compound & symmetry & method & result \\
\hline
B1 aluminum nitride & - & HSE06 hybrid DFT & unit cell volume (8 atoms) 65.44 Å³ \\
Be1 Pd1 V6 & Pm-3, #200 & r2SCAN meta-GGA & volume of the unit cell (Z = 1) 104.6 Å³ \\
Cd3 In4 Mg4 Zn1 & P-43m, #215 & HSEsol & unit cell volume (12 atoms) 284.2 Å³ \\
Ga1 In1 S1 Se1 & R3m, #160 & HSE06+D3 & unit cell volume (hexagonal axes) 293.6 Å³; number of formula units Z 3 \\
Br5 Fr4 Rb1 & Immm, #71 & r2SCAN+rVV10 & unit-cell volume (Z = 2) 959.6 Å³ \\
Cs1 Rb1 S1 Sb2 Te3 & P1, #1 & DFT (PBEsol) & cell volume V 320.7 Å³; number of formula units Z 1 \\
B1 Cu2 Pt6 & Fm-3m, #225 & DFT (PBE) & unit cell volume 518.0 Å³; number of formula units Z 4 \\
F6 Rb1 Sb1 Tl2 & P1, #1 & r2SCAN+rVV10 & conventional cell volume (Z = 1) 194.3 Å³ \\